DFT results

MgNb2O6 in C2/m / DFT (PBEsol) / ⟨d$_{NN}$⟩ (Nb site, 5-fold coordination) 1.957 Å